First-principles data

MgTlCl3 (Pm-3m) by DFT-r2SCAN => net magnetic moment 0.00 μB per formula unit
Co3Sb2O6 (I-43m) by r2SCAN+U => net magnetic moment 0.00 μB per formula unit
MnIrO4 (Pmc21) by HSE06+D3(BJ) (remark: doubtful; another spin order may be lower) => net magnetic moment 2.00 μB per formula unit
PdV5Sb3 (P63/mcm) by DFT-r2SCAN (remark: the magnetic order is undecided) => net magnetic moment 4.56 μB per formula unit
PbCsClF2 (Amm2) by DFT-PBEsol => net magnetic moment 0.00 μB per formula unit
Cu2VS2 (P2/m) by r2SCAN+rVV10 => net magnetic moment 0.00 μB per formula unit
Cs2SrCdBiAs (Pmc21) by PBE0 => net magnetic moment 0.00 μB per formula unit
Ga2NiCe (Cmcm) by DFT-r2SCAN => net magnetic moment 0.06 μB per formula unit
Pd4HgTe3 (Imm2) by DFT-r2SCAN => net magnetic moment 0.00 μB per formula unit
Ir3Co4 (P-1) by DFT-r2SCAN => net magnetic moment 10.63 μB per formula unit
Ti4AuB7 (P-3m1) by DFT-r2SCAN => net magnetic moment 0.00 μB per formula unit
ScSb5O14 (P21) by DFT-r2SCAN => net magnetic moment 0.00 μB per formula unit